DFT results

Q: What does r2SCAN meta-GGA give for monoclinic NpNaN2 (C2/m)?
A: The hole mass 2° off [101] is 8.7 m_e and the effective mass of holes in the b direction is 26 m_e.

Task: estimate the rSCAN result for tetragonal NbSrNO2 (P4mm) (remark: doubtful: it includes the strain energy of another functional's geometry).
Answer: ΔE_f -2.56 eV/atom

Q: What does r2SCAN meta-GGA give for a neutral Sr monovacancy (VSr) in tetragonal AuSrSi3 (I4mm) (Sr-rich conditions)?
A: The E_f (unrelaxed) is 3.35 eV.

Q: What does r2SCAN meta-GGA give for orthorhombic barium metatantalate(010) surface (Pbam)?
A: The surface energy per unit area is 0.90 J/m^2.

Q: What does r2SCAN meta-GGA give for monoclinic NbTa2Ti4Al3O20 (Cm)?
A: The ρ is 5.60 g/cc and the crystal binding energy relative to isolated atoms is 6.83 eV/atom.

Q: What does PET-MAD-S 1.6 (machine-learned potential) give for tetragonal cadmium diarsenide (I4122)?
A: The average volume per atom is 25.6 A^3/atom.

Task: estimate the GGA-PBEsol result for monoclinic Sr4As2ClBr (P2/m) (-1% biaxial strain parallel to (100)) (remark: doubtful).
Answer: static k value 14.2

Task: estimate the r2SCAN meta-GGA result for tetragonal PtBaNa2O4 (I-4m2).
Answer: lowest q = 0 optical phonon frequency ν_opt (minus sign if imaginary) 41.61 1/cm

Q: What does GGA-PBEsol give for SrNiGe3 (I4mm)?
A: The lowest q = 0 optical phonon frequency ν_opt (minus sign if imaginary) is 110.8 1/cm.

Task: estimate the r2SCAN meta-GGA result for cubic Mn23Dy6 (Fm-3m).
Answer: local magnetic moment on Dy excluding 4f moments 0.13 Bohr magnetons

Task: estimate the r²SCAN with HSE06's shift result for amorphous Ge17Se50Te33 (remark: a learned potential made the glass).
Answer: n(1550 nm) 3.162

Task: estimate the r²SCAN+rVV10 result for rhombohedral GdI (R-3m).
Answer: absolute value of eQV_zz/h at the iodine nucleus 107 MHz and frequency of the uppermost I NQR line 32.2 MHz

Task: estimate the GGA-PBEsol result for rhombohedral Zn2CdMgO4 (R3m).
Answer: lowest q = 0 optical phonon frequency ν_opt (minus sign if imaginary) 44.03 1/cm

Task: estimate the r²SCAN+U result for the (100) surface of Sr2MnGe2O7 (P-421m) (ending in O over Sr, from the bulk band edges).
Answer: surface IP 5.84 eV

Q: What does HSE06 hybrid DFT give for orthorhombic PtMoNb2 (Immm)?
A: The computed band gap E_g is 0.00 eV.

Task: estimate the rev-vdW-DF2 result for Cd2SnO4 (Pbam) (-1.2% biaxial strain in the (100) plane).
Answer: computed band gap E_g 0.61 eV